Simulation summary

r2SCAN run on HfAgIn2 [P4/mmm] finished: E above hull = 61 meV/atom, E_coh = 3.64 eV per atom, total DOS at the Fermi energy = 0.45 per eV per atom, bare Sommerfeld coefficient = 4.24 mJ/(mol K²), density ρ = 10.4 g/cc, formation energy with SOC = -0.131 eV per atom
r2SCAN run on B₂FO₄Sb [P3₂] finished: vibrational entropy S_vib at T = 50 K = 8.0 J/(mol K), vibrational entropy S_vib at T = 100 K = 29.6 J/(mol K), vibrational entropy S_vib at T = 200 K = 74.4 J/(mol K), vibrational entropy S_vib at T = 298 K = 114.4 J/(mol K), vibrational entropy S_vib at T = 600 K = 215.2 J/(mol K), vibrational entropy S_vib at T = 1000 K = 306.4 J/(mol K)